Calculations on MgMo2O7 (P21/c) with r²SCAN yield a static dielectric constant of 5.9.

Calculations on Ga3Al4N7 (gallium aluminum nitride) (No. 160) with GGA-PBEsol yield a static dielectric constant of 9.3.

Calculations on BaGe7P12 (No. 148) with r²SCAN yield a static dielectric constant of 15.9.

Calculations on YScV2O8 (yttrium scandium vanadium oxide) (No. 82) ((001) in-plane biaxial strain of -0.75%) with GGA-PBEsol yield a static dielectric constant of 21.0.